EuCdGeSe4 (Ama2) by PBE+U -> cell volume V (28 atoms) 805.8 Å³, volume per atom 28.78 Å³
Au1 Bi1 Nb6 (Cmcm) by r²SCAN -> cell volume V (Z = 4) 643.5 Å³
Ca1 Co1 Sn1 (P4/nmm) by SevenNet-l3i5 (machine-learned potential) -> cell volume V 137.6 Å³, number of atoms in the cell 6
Bi1 Co2 Pd1 (Pmc21) by r2SCAN+rVV10 -> cell volume V 770.4 Å³, number of atoms in the cell 48
Y1 Zn5 (P6/mmm) by r²SCAN -> cell volume V 99.28 Å³, number of formula units Z 1
Mg2 S5 Se2 Sn5 (R3m) by PBEsol -> cell volume V (hexagonal axes, Z = 3) 955.7 Å³
In3ScO6 (R-3) by PBEsol -> cell volume V (hexagonal axes) 764.3 Å³, number of formula units Z 6
Cd1 Mg1 Te2 (R3m) by PBE+D3(BJ) -> cell volume V (hexagonal axes) 405.1 Å³, number of formula units Z 3
Ir1 Li1 O6 Si2 (R3) by PBEsol -> cell volume V (hexagonal axes, 30 atoms) 256.9 Å³
Ho2NiIn (P4/mmm) by r²SCAN -> cell volume V 88.72 Å³, number of formula units Z 1
Au1 Cl1 Se1 (P-1) by PET-OMAD-S+D3(BJ) (machine-learned potential) -> cell volume V (Z = 2) 144.2 Å³, volume per atom 24.03 Å³
Mg5 Te6 Zn1 (P-31m) by PBEsol+SOC -> cell volume V 304.3 Å³, number of atoms in the cell 12
ullmannite-type PdSbS by r2SCAN+rVV10 -> cell volume V 239.9 Å³, number of atoms in the cell 12
H4 Mg3 Se5 (P-3m1) by PBE+D3(BJ) -> cell volume V 215.7 Å³, number of atoms in the cell 12, volume per atom 17.97 Å³
Li1 S2 Y1 (R-3m) by PET-OMAD-S (machine-learned potential) -> cell volume V (hexagonal axes, 12 atoms) 235.1 Å³
tantalum tetratelluride (TaTe4) (P4/mcc) by vdW-DF-cx -> cell volume V 291.5 Å³, number of atoms in the cell 10, volume per atom 29.15 Å³
potassium hexachlorotantalate(IV) (K2TaCl6) (Fm-3m) by LDA -> cell volume V (Z = 4) 856.7 Å³
Al2 Hf1 O6 Pb1 (Imm2) by PBE -> cell volume V (20 atoms) 217.6 Å³
As1 Sc4 Te3 (Cmmm) by PBEsol -> cell volume V (16 atoms) 374.6 Å³
LiAcMg7Zn15N16 (P3m1) by r2SCANh -> cell volume V 452.8 Å³, number of atoms in the cell 40
O6 Pb2 Sn1 Ti1 (I4mm) by PET-OMat-S (machine-learned potential) -> cell volume V (20 atoms) 298.5 Å³, volume per atom 14.92 Å³
O4 Sr3 Zn1 (Pm-3m) by TM -> cell volume V (8 atoms) 126.0 Å³
Br6 Ti1 Zn1 (R-3) by PET-MAD-S 1.6 (machine-learned potential) -> cell volume V (hexagonal axes) 634.3 Å³, number of formula units Z 3
Al2 Be1 F2 Mg1 O4 (Pnma) by r²SCAN -> cell volume V 357.2 Å³, number of formula units Z 4, volume per atom 8.930 Å³
zinc-blende GaP (F-43m) by PET-OMAD-S (machine-learned potential) -> cell volume V (Z = 4) 160.8 Å³, volume per atom 20.11 Å³
Ba1 Co2 S3 (Cmcm) by r²SCAN -> cell volume V 530.6 Å³, number of formula units Z 4, volume per atom 22.11 Å³
Cs1 Nd1 Se2 (R-3m) by HSE06 -> cell volume V (hexagonal axes) 417.1 Å³, number of formula units Z 3
antifluorite dirubidium telluride by PBE -> cell volume V 636.5 Å³, number of atoms in the cell 12, volume per atom 53.04 Å³
N2 Nb1 V1 (Pmma) by PBEsol -> cell volume V (8 atoms) 75.81 Å³, volume per atom 9.476 Å³
Cu6Au3Be2Zn4 (I4/mmm) by r²SCAN -> cell volume V (Z = 2) 383.1 Å³
Ca2 O3 Zn1 (Immm) by r2SCAN+rVV10 -> cell volume V 152.3 Å³, number of formula units Z 2, volume per atom 12.69 Å³
cubic perovskite potassium bismuthate by PBEsol -> cell volume V 75.13 Å³, number of atoms in the cell 5, volume per atom 15.03 Å³